Task: estimate the r2SCAN+rVV10 result for C<sub>7</sub>F<sub>5</sub>N [Pc, No. 7].
Answer: volume of the unit cell 317.6 Å³ and number of atoms in the cell 26

Q: What does PBEsol give for Hf2PdAg3 [P4mm]?
A: The conventional cell volume (Z = 1) is 104.8 Å³.